Calculated properties

compound	space group	method	remark	formation energy per atom [eV per atom]
tetragonal Sc2TiSi	P4_2/n	DFT (r2SCAN)	-	-0.49
quaternary Heusler MnCoNiSn	F-43m	PET-OMat-S (machine-learned potential)	-	-0.14
hexagonal Ti4InSiC2	P-6m2	mBEEF	doubtful: it includes the strain energy of another functional's geometry	-0.79
tetragonal TiRh2Zn	P4/mmm	DFT (r2SCAN)	-	-0.82
orthorhombic V4O9	Pnma	r²SCAN+U	-	-2.37
orthorhombic NiRu2Cu5	Pmmm	DFT (r2SCAN)	-	0.21
monoclinic IrCuS3	C2/m	DFT (LDA)	doubtful: it includes the strain energy of another functional's geometry	-0.43
tetragonal Zr2VAuN	P4/mmm	DFT-PBEsol	-	-0.98